Computed values

According to DFT (r2SCAN), Cr2GaN MAX phase (10-11) (N-terminated, with Ga beneath and, on the other side, Ga-terminated, with Cr beneath) has an average surface energy of 1.55 J/m2 and a mean surface stress (fxx + fyy)/2 (tension positive) of 0.7 N/m.